{"compound": "TcO3", "space_group": "Pnma", "method": "HSE06 hybrid DFT", "unit-cell volume (16 atoms) [Å³]": 230.7}
{"compound": "monoclinic Nb6C5", "method": "PET-OMat-S (machine-learned potential)", "unit-cell volume [Å³]": 273.4, "number of atoms in the cell": 22}
{"compound": "InBi", "space_group": "P4/nmm", "method": "DFT-LDA", "unit-cell volume (4 atoms) [Å³]": 113.9}
{"compound": "LaAlO3", "space_group": "Imma", "method": "MACE-MPA-0+D3(BJ) (machine-learned potential)", "unit-cell volume [Å³]": 218.9, "number of atoms in the cell": 20}